Computed values

At the DFT (r2SCAN) level, Ba2MgIn (Fm-3m) shows an average volume per atom of 40 Å3/atom.